ordered Sn0.5Si0.125Ge0.375 (No. 25) / rev-vdW-DF2 / volume of the conventional unit cell (8 atoms): 238.4 Å³
Ta2NbBr7 (I4/mmm) / r2SCAN+D4 / unit-cell volume: 1159 Å³ / number of atoms in the cell: 40 / volume per atom: 28.97 Å³
Pb3GeTe4 (P4/mmm) / r2SCAN+rVV10 / unit cell volume (8 atoms): 260.2 Å³
AgAuGa2O4 (P-6m2) / r²SCAN / cell volume V (Z = 1): 96.00 Å³
ordered K0.5Li0.5VO3 (No. 15) / r²SCAN / unit-cell volume: 553.6 Å³ / number of atoms in the cell: 40 / volume per atom: 13.84 Å³
LiAgZnF6 (No. 102) / r²SCAN / unit cell volume (Z = 2): 211.3 Å³
ScPt2 (I4/mmm) / PET-OMat-S (machine-learned potential) / unit-cell volume: 103.7 Å³ / number of atoms in the cell: 6 / volume per atom: 17.28 Å³
ZnBrCl (No. 24) / r2SCAN+rVV10 / unit-cell volume (12 atoms): 317.6 Å³ / volume per atom: 26.47 Å³
SiSe2 (No. 43) / r2SCAN+rVV10 / unit cell volume: 1983 Å³ / number of atoms in the cell: 72
MgPb4SSe4 (No. 87) / r²SCAN / cell volume (20 atoms): 546.5 Å³
HfPtSe4 (No. 10) / PBE+D3(BJ) / volume of the unit cell: 134.4 Å³ / number of atoms in the cell: 6
Ge2SSe (No. 166) / PET-OMAD-S (machine-learned potential) / cell volume V (hexagonal axes): 242.8 Å³ / number of formula units Z: 3
Ag3ClI2 (No. 44) / GGA-PBEsol / conventional cell volume: 370.2 Å³ / number of atoms in the cell: 12 / volume per atom: 30.85 Å³
Ti2WGe2 (No. 26) / r²SCAN / cell volume: 155.2 Å³ / number of formula units Z: 2
CdAl2O4 (No. 62) / GGA-PBEsol / cell volume V: 263.7 Å³ / number of formula units Z: 4
Ta2MoCN2 (No. 38) / GGA-PBEsol / cell volume V: 134.4 Å³ / number of atoms in the cell: 12 / volume per atom: 11.20 Å³
Pd3RhSe4 (No. 10) / r²SCAN / unit cell volume (16 atoms): 317.1 Å³
Ti3Mo2Si3 (No. 193) / r²SCAN / unit cell volume: 240.6 Å³ / number of atoms in the cell: 16 / volume per atom: 15.04 Å³
MgPt5Ge (No. 123) / r²SCAN / cell volume V: 110.9 Å³ / number of atoms in the cell: 7 / volume per atom: 15.84 Å³
VCo2Ni3 (No. 8) / GGA-PBEsol (remark: doubtful) / unit-cell volume: 126.9 Å³ / number of formula units Z: 2
Cu2ZnSiSeSTe2 (No. 8) / r²SCAN / unit cell volume: 366.3 Å³ / number of atoms in the cell: 16
Ni2TaSn (No. 225) / r²SCAN / volume of the unit cell (Z = 4): 231.0 Å³ / volume per atom: 14.44 Å³
Mo2PtS6 (C2/m) / r2SCAN+rVV10 / unit cell volume (18 atoms): 334.2 Å³
CdSnSbP (No. 24) / r2SCAN+rVV10 / cell volume V: 471.8 Å³ / number of atoms in the cell: 16
ZrNiPb half-Heusler / r²SCAN / cell volume V (12 atoms): 237.8 Å³ / volume per atom: 19.82 Å³
BaZrGe2O7 (No. 74) / GGA-PBE / cell volume (44 atoms): 543.3 Å³ / volume per atom: 12.35 Å³
famatinite (Cu3SbS4) / r²SCAN / conventional cell volume: 309.8 Å³ / number of formula units Z: 2 / volume per atom: 19.36 Å³
WTi3Se5Te3 (No. 156) / rVV10 / cell volume V: 292.0 Å³ / number of atoms in the cell: 12
BaNd2CoO5 (No. 71) / PET-OMat-S (machine-learned potential) / conventional cell volume: 275.2 Å³ / number of atoms in the cell: 18 / volume per atom: 15.29 Å³
2H-SiC / DFT-LDA / conventional cell volume: 40.89 Å³ / number of atoms in the cell: 4
CdTe / LAK / cell volume V: 299.7 Å³ / number of formula units Z: 4
In2SnO2 (No. 57) / r2SCAN+rVV10 / cell volume V: 867.2 Å³ / number of atoms in the cell: 40 / volume per atom: 21.68 Å³